{"compound": "TlO₃Cl", "space_group": "R3m, No. 160", "method": "DFT-LDA", "lowest optical phonon frequency at Γ (imaginary shown as negative) [cm^-1]": 67.17, "average electronic part of the relative permittivity": 3.734, "zero-frequency electronic refractive index (directional average)": 1.933, "signed birefringence (n_ε − n_ω)": -0.151}
{"compound": "BaCa2MgSi2O8", "space_group": "P-3", "method": "r2SCAN meta-GGA", "mass density [g/cc]": 4.08, "energy above the convex hull of competing phases [meV/atom]": -8, "energy of cohesion [eV atom⁻¹]": 6.12}
{"compound": "BaZn₃(CO₃)₄", "space_group": "R32, No. 155", "method": "r2SCAN meta-GGA", "directionally averaged high-frequency permittivity": 3.06}
{"compound": "Yb₄As₂O", "space_group": "I4/mmm, No. 139", "system": "conduction-band electrons", "method": "r²SCAN with spin–orbit coupling", "remark": "The undoped crystal's own electrons and holes change the coefficient by 10 μV/K or more up to 10²⁰ per cm³ at 300 K, up to 10²¹ at 600 K and up to 10²¹ at 900 K, and the second set's often at heavier doping and lower temperature too. Those values hang on the overlap, and on giving electrons and holes the same relaxation time. r2SCAN can close a real gap", "maximum power factor divided by relaxation time at 300 K [×10¹⁰ W/(m K² s)]": 19, "maximum power factor divided by relaxation time at 600 K [×10¹⁰ W/(m K² s)]": 51, "maximum power factor divided by relaxation time at 900 K [×10¹⁰ W/(m K² s)]": 72}
{"compound": "Sr3Fe2O8", "space_group": "R-3m", "method": "r²SCAN+U", "magnetic moment per atom [μB/atom]": 0.00}
{"compound": "spinel CuRh2S4", "space_group": "Fd-3m", "method": "r2SCAN meta-GGA", "ω_p [eV]": 1.9, "Fermi-surface rms of the electron group velocity [×10⁶ m/s]": 0.18, "logarithmic moment ω_ln of the Eliashberg function [meV]": 16, "Allen–Dynes root-mean-square phonon frequency ω_2 [meV]": 23, "Eliashberg function moment 2∫ω α²F(ω) dω [meV²]": 320, "median phonon energy weighted by α²F(ω)/ω [meV]": 15}
{"compound": "3R-MoSeS", "space_group": "R3m", "method": "r²SCAN+rVV10", "Mo 4d orbital occupancy per atom": 5.2, "occupied Mo 4d band centre relative to the VBM [eV]": -3.39, "Se 4p orbital occupancy per atom": 4.2, "occupied Se 4p band centre relative to the VBM [eV]": -3.73, "S 3p orbital occupancy per atom": 4.3, "occupied S 3p band centre relative to the VBM [eV]": -3.89}
{"compound": "LaNiZr₂N₄", "space_group": "Cmcm, No. 63", "method": "r2SCAN meta-GGA", "resistivity–mean free path product along the worst axis [×10⁻¹⁶ Ω m²]": 91.0, "spin polarization of the current [%]": -83}
{"compound": "AuIn₃O₆", "space_group": "P1̄, No. 2", "system": "for T = 300 K", "method": "r2SCAN meta-GGA", "upper cut-off frequency enclosing 50% of the integrated spectral thermal conductivity κ(ω) for 100 nm grains [cm^-1]": 85, "upper cut-off frequency enclosing 90% of the integrated spectral thermal conductivity κ(ω) for 100 nm grains [cm^-1]": 232}
{"compound": "MnCo₃Ga₄", "space_group": "P4/mmm, No. 123", "method": "r2SCAN meta-GGA", "volume per atom [Å^3/atom]": 12.2}
{"compound": "Sc₄AuZn₃", "space_group": "P4/mmm, No. 123", "method": "r2SCAN meta-GGA", "interband contribution to ε_2 at 3 eV": 10, "interband contribution to ε_2 at 5 eV": 7.3}
{"compound": "TlFe₂S₃", "space_group": "P2₁/m, No. 11", "method": "r2SCAN meta-GGA", "Tl 6s orbital occupancy per atom": 2.0, "occupied Tl 6s band centre relative to the VBM [eV]": -4.55, "Tl 6p orbital occupancy per atom": 0.8, "Fe 3d orbital occupancy per atom": 6.4, "occupied Fe 3d band centre relative to the VBM [eV]": -3.20, "S 3p orbital occupancy per atom": 4.7}
{"compound": "Au₈In₃", "space_group": "C2/m, No. 12", "method": "r2SCAN meta-GGA", "shear modulus G [GPa]": 10.1, "Young's modulus E [GPa]": 29.4, "Poisson ratio (ν)": 0.45, "mass density [g/cc]": 15.6, "bulk modulus under hydrostatic loading [GPa]": 87.6, "universal anisotropic index": 15}
{"compound": "BiSbF₈", "space_group": "P2₁/m, No. 11", "system": "holes", "method": "r²SCAN with spin–orbit coupling", "remark": "The holes are so heavy that they may hop rather than move in bands, which the calculation assumes", "thermoelectric power (TEP) at 600 K with doping of 1e+18 per cubic centimetre [uV/K]": 781, "thermoelectric power (TEP) at 600 K with doping of 1e+19 per cubic centimetre [uV/K]": 583, "thermoelectric power (TEP) at 600 K with doping of 1e+20 per cubic centimetre [uV/K]": 384, "thermoelectric power (TEP) at 600 K with doping of 1e+21 per cubic centimetre [uV/K]": 186}
{"compound": "Y₁₂In₃Al", "space_group": "P4/mmm, No. 123", "method": "r2SCAN meta-GGA", "Bader partial charge averaged over Y sites [e]": 0.77, "Bader partial charge averaged over In sites [e]": -2.30, "Bader partial charge averaged over Al sites [e]": -2.28}
{"compound": "K₂PuHfO₆", "space_group": "Fm3̄m, No. 225", "method": "r2SCAN meta-GGA", "convex hull distance ΔE_hull [meV/atom]": 27, "energy of cohesion [eV atom⁻¹]": 5.68, "mass density [g/cc]": 6.93}
{"compound": "IrV₃O₉", "space_group": "C2/c, No. 15", "method": "r²SCAN with the gap of HSE06, with independent particles", "Im(ñ) of the film at 248 nm": 1.07, "refractive index n of the film at 248 nm": 2.16}
{"compound": "C₆H₄F₂O", "space_group": "P2₁2₁2₁, No. 19", "method": "r²SCAN+rVV10", "conduction-band effective mass [m₀]": 4.20}
{"compound": "Ni2WSe4", "space_group": "I-42m", "system": "at 300 K", "method": "r²SCAN+rVV10", "phonon thermal conductivity (κ_ph) [W m-1 K-1]": 3.7, "k_L (no isotope scattering) [W m-1 K-1]": 3.7, "lattice thermal conductivity at a grain size of 100 nm [W m-1 K-1]": 2.6, "phonon thermal diffusivity D_ph [mm²/s]": 2.1, "C_V/V [MJ/(m³ K)]": 1.72, "anharmonic phonon line width in % of frequency (heat-capacity-weighted average)": 1.3}
{"compound": "La₂Pt₄ZnGa₃", "space_group": "P4̄m2, No. 115", "method": "r2SCAN meta-GGA", "enthalpy of formation [eV atom⁻¹]": -1.03}
{"compound": "RbGeCl₂F", "space_group": "P2₁/m, No. 11", "method": "r²SCAN+rVV10", "first-neighbor distance r(Ge–F) [angstrom]": 1.81, "first-neighbor distance r(Ge–Cl) [angstrom]": 2.36, "first-neighbor distance r(Rb–F) [angstrom]": 2.79}
{"compound": "AgCrF₄", "space_group": "Cmmm, No. 65", "method": "r²SCAN+U", "first-neighbor distance r(Cr–F) [angstrom]": 1.87, "first-neighbor distance r(Ag–F) [angstrom]": 2.38}
{"compound": "SnTi on amorphous Al2O3", "method": "r2SCAN meta-GGA", "remark": "a learned potential made the glass; this method failed a lab check: effective work function on HfO₂", "Φ_m,eff [eV]": 4.101}
{"compound": "Sr₂Ca₃P₄", "space_group": "P2₁/c, No. 14", "method": "HSE06 with spin–orbit coupling", "intrinsic S(900 K) along the σ_max axis [uV/K]": 1, "thermopower S at 900 K (undoped, direction of second-highest electrical conductivity) [uV/K]": -802, "Seebeck coefficient α without doping (third most conductive axis, T = 900 K) [uV/K]": 350}
{"compound": "indium arsenide (110)/gallium antimonide (110) junction", "expt.": "the interface of GaSb with InAs: valence band offset 0.51 eV (in size)", "method": "HSE06 hybrid DFT", "E_v(InAs) - E_v(GaSb) [eV]": -0.60}
{"compound": "TiNb₂Ir", "space_group": "Ama2, No. 40", "method": "r2SCAN meta-GGA", "volume per atom [Å^3/atom]": 16.5}
{"compound": "K₄Y₃MnS₈", "space_group": "R3̄m, No. 166", "method": "r²SCAN+rVV10", "magnetic polarization J [T]": 0.12, "spin polarization at the Fermi level [%]": 100}
{"compound": "Tl₆RuF₁₂", "space_group": "P1̄, No. 2", "method": "r2SCAN meta-GGA", "first-neighbor distance r(Ru–F) [angstrom]": 1.86, "first-neighbor distance r(Tl–F) [angstrom]": 2.11}
{"compound": "BaBe₂MnCl₈", "space_group": "R3̄, No. 148", "method": "r²SCAN+U", "first-neighbor distance r(Be–Cl) [angstrom]": 2.02, "first-neighbor distance r(Mn–Cl) [angstrom]": 2.56, "first-neighbor distance r(Ba–Cl) [angstrom]": 3.43}
{"compound": "CuBr₂", "space_group": "C2/m, No. 12", "system": "for T = 300 K", "method": "r²SCAN+rVV10", "upper cut-off frequency enclosing 50% of the integrated spectral thermal conductivity κ(ω) for 100 nm grains [cm^-1]": 60, "upper cut-off frequency enclosing 90% of the integrated spectral thermal conductivity κ(ω) for 100 nm grains [cm^-1]": 102}
{"compound": "YZr4S8", "space_group": "R-3m", "method": "r2SCAN meta-GGA", "Y 4d orbital occupancy per atom": 1.9, "Zr 4d orbital occupancy per atom": 2.8, "S 3p orbital occupancy per atom": 4.6, "centre of gravity of the occupied S 3p states with respect to the Fermi energy [eV]": -4.17}
{"compound": "CsK₂B₄PO₁₀", "space_group": "P1̄, No. 2", "method": "r2SCAN meta-GGA", "ΔE(VB1–VB2) [eV]": 0.01}